Calculated properties

We ran PBEsol on Mn₂NiAgSb₂ (No. 160) and found that its unit-cell volume (hexagonal axes) is 338.0 Å³, its number of atoms in the cell is 18 and its volume per atom is 18.78 Å³.

When LiNiCoF6 (P42nm) is calculated with r2SCAN, the volume of the conventional unit cell (Z = 2) is 189.7 Å³.

We ran r2SCAN on Zr₄Mn₇Be (No. 164) and found that its cell volume is 193.9 Å³ and its number of atoms in the cell is 12.

When KAgTe (No. 189) is calculated with BEEF-vdW, the unit cell volume (Z = 3) is 274.3 Å³ and the volume per atom is 30.47 Å³.